[r2SCAN] YAcWO6 (space group P312): energy above the hull (EAH) = 79 meV per atom, E_coh = 6.85 eV per atom, calculated density = 7.11 g/cm^3, spin-orbit-corrected formation energy per atom = -3.210 eV per atom
[r2SCAN] monoclinic CaIrF6 (space group C2/m): energy above the hull (EAH) = 6 meV per atom, E_coh = 4.45 eV per atom, calculated density = 4.33 g/cm^3, spin-orbit-corrected formation energy per atom = -2.668 eV per atom, cohesive energy with SOC = 4.39 eV per atom
[r2SCAN] trigonal CsNbMoO6 (space group P3): energy above the hull (EAH) = 74 meV per atom, E_coh = 5.77 eV per atom, calculated density = 4.30 g/cm^3
[r2SCAN] orthorhombic PbIn2PuO8 (space group Cmmm): energy above the hull (EAH) = 70 meV per atom, E_coh = 4.64 eV per atom, calculated density = 8.27 g/cm^3, spin-orbit-corrected formation energy per atom = -1.859 eV per atom
[r2SCAN] tetragonal LiBa4CuO4(CO3)2 (space group I-42m): energy above the hull (EAH) = 0.0 meV per atom, E_coh = 5.50 eV per atom, calculated density = 5.27 g/cm^3
[r2SCAN+rVV10] monoclinic C10H12MnN6O2Se2 (space group P2_1/c): energy above the hull (EAH) = 227 meV per atom, E_coh = 4.67 eV per atom, calculated density = 1.92 g/cm^3
[r2SCAN+U] monoclinic Cr2Te4O11 (space group P2_1/c): energy above the hull (EAH) = 0.0 meV per atom, calculated density = 5.10 g/cm^3, spin-orbit-corrected formation energy per atom = -1.509 eV per atom
[r2SCAN] hexagonal Ce3CuSnS7 (space group P6_3): energy above the hull (EAH) = 0.0 meV per atom, E_coh = 5.03 eV per atom, calculated density = 4.95 g/cm^3, spin-orbit-corrected formation energy per atom = -1.715 eV per atom [lab value: density 5.059 g/cm³ (hexagonal, calculated from X-ray cell)]
[r2SCAN] monoclinic K3NaPt2O6 (space group C2/m): energy above the hull (EAH) = 15 meV per atom, E_coh = 3.91 eV per atom, calculated density = 6.58 g/cm^3, spin-orbit-corrected formation energy per atom = -1.260 eV per atom
[r2SCAN] CeCoH6 (space group R-3m): energy above the hull (EAH) = 0.0 meV per atom, E_coh = 3.28 eV per atom, calculated density = 5.24 g/cm^3
[r2SCAN] monoclinic Bi4V2O11 (space group Cm): energy above the hull (EAH) = 17 meV per atom, E_coh = 4.79 eV per atom, calculated density = 7.64 g/cm^3, spin-orbit-corrected formation energy per atom = -1.758 eV per atom
[r2SCAN+rVV10] orthorhombic Ra3SrTe4 (space group Cmmm): energy above the hull (EAH) = 22 meV per atom, E_coh = 4.11 eV per atom, calculated density = 5.96 g/cm^3, spin-orbit-corrected formation energy per atom = -1.979 eV per atom
[r2SCAN] monoclinic SrPd2F8 (space group C2/m): energy above the hull (EAH) = 89 meV per atom, E_coh = 3.72 eV per atom, calculated density = 4.53 g/cm^3
[r2SCAN] tetragonal La2Co2O3Se2 (space group I4/mmm): energy above the hull (EAH) = 33 meV per atom, E_coh = 5.62 eV per atom, calculated density = 6.53 g/cm^3
[r2SCAN+rVV10] triclinic C11H12N4S2 (space group P-1): energy above the hull (EAH) = 237 meV per atom, E_coh = 4.75 eV per atom, calculated density = 1.49 g/cm^3
[r2SCAN+rVV10] monoclinic RbAgHfTe3 (space group P2_1/m): energy above the hull (EAH) = 0.0 meV per atom, E_coh = 3.94 eV per atom, calculated density = 6.57 g/cm^3, spin-orbit-corrected formation energy per atom = -0.904 eV per atom
[r2SCAN+rVV10] orthorhombic TlSrPS4 (space group Pnma): energy above the hull (EAH) = 0.0 meV per atom, E_coh = 3.98 eV per atom, calculated density = 4.23 g/cm^3, spin-orbit-corrected formation energy per atom = -1.078 eV per atom
[r2SCAN+rVV10] monoclinic C5H3Br2Cl2HgN (space group P2_1/c): energy above the hull (EAH) = 223 meV per atom, E_coh = 4.21 eV per atom, calculated density = 3.55 g/cm^3, spin-orbit-corrected formation energy per atom = -0.160 eV per atom
[r2SCAN] tetragonal TlBa2YF8 (space group I-4m2): energy above the hull (EAH) = 61 meV per atom, E_coh = 5.31 eV per atom, calculated density = 5.53 g/cm^3, spin-orbit-corrected formation energy per atom = -3.851 eV per atom
[r2SCAN] orthorhombic Sr2WO5 (space group Pnma): energy above the hull (EAH) = 13 meV per atom, E_coh = 6.18 eV per atom, calculated density = 6.66 g/cm^3, spin-orbit-corrected formation energy per atom = -2.950 eV per atom
[r2SCAN] monoclinic Rb2ReO2F4 (space group C2/m): energy above the hull (EAH) = 35 meV per atom, E_coh = 4.54 eV per atom, calculated density = 5.19 g/cm^3, spin-orbit-corrected formation energy per atom = -2.511 eV per atom
[r2SCAN] elpasolite Rb2NaScF6: energy above the hull (EAH) = 0.0 meV per atom, E_coh = 4.78 eV per atom, calculated density = 3.72 g/cm^3
[r2SCAN] monoclinic LiTaN2 (space group C2/c): energy above the hull (EAH) = 9 meV per atom, E_coh = 6.04 eV per atom, calculated density = 8.77 g/cm^3, spin-orbit-corrected formation energy per atom = -1.264 eV per atom
[r2SCAN] Pb2Sb2O7 (space group Ima2): energy above the hull (EAH) = 4 meV per atom, E_coh = 4.29 eV per atom, calculated density = 8.24 g/cm^3, spin-orbit-corrected formation energy per atom = -1.437 eV per atom
[r2SCAN] rhombohedral Bi6TeO12 (space group R-3): energy above the hull (EAH) = 12 meV per atom, E_coh = 3.91 eV per atom, calculated density = 8.79 g/cm^3, spin-orbit-corrected formation energy per atom = -1.127 eV per atom
[r2SCAN] Sr5Ag2O8 (space group I4/mmm): energy above the hull (EAH) = 0.0 meV per atom, E_coh = 4.62 eV per atom, calculated density = 5.78 g/cm^3
[r2SCAN+rVV10] orthorhombic RbLuCdTe3 (space group Cmcm): energy above the hull (EAH) = 7 meV per atom, E_coh = 3.59 eV per atom, calculated density = 6.09 g/cm^3, spin-orbit-corrected formation energy per atom = -1.201 eV per atom
[r2SCAN+rVV10] hexagonal sodium tricyanomelaminate trihydrate (space group P-62c): energy above the hull (EAH) = 117 meV per atom, E_coh = 4.80 eV per atom, calculated density = 1.86 g/cm^3
[r2SCAN] trigonal Ca2H3Cl (space group P-3m1): energy above the hull (EAH) = 19 meV per atom, E_coh = 3.27 eV per atom, calculated density = 2.35 g/cm^3
[r2SCAN+rVV10] AuNbS3 (space group P21/m): energy above the hull (EAH) = 83 meV per atom, E_coh = 4.67 eV per atom, calculated density = 6.06 g/cm^3, spin-orbit-corrected formation energy per atom = -0.699 eV per atom
[r2SCAN+U+rVV10] trigonal RbYVCl6 (space group P-31c): energy above the hull (EAH) = 37 meV per atom, calculated density = 2.65 g/cm^3
[r2SCAN] tetragonal HgZn(SeCN)4 (space group I-4): energy above the hull (EAH) = 345 meV per atom, E_coh = 4.22 eV per atom, calculated density = 3.65 g/cm^3, spin-orbit-corrected formation energy per atom = 0.181 eV per atom